| Crystal | Symmetry | System | Functional | Result |
|---|---|---|---|---|
| Cu2InAlSe4 | I-4 | +0.75% biaxial strain in the (001) plane | hybrid DFT (HSE06) | lowest Γ-point phonon frequency excluding acoustic modes (imaginary reported as negative) 59.56 cm^-1 |
| ThSbSe | P4/nmm, #129 | - | r²SCAN+rVV10 | spectral reflectance R(λ) at 450 nm 41 %; spectral reflectance R(λ) at 550 nm 32 %; spectral reflectance R(λ) at 633 nm 34 %; spectral reflectance R(λ) at 650 nm 36 % |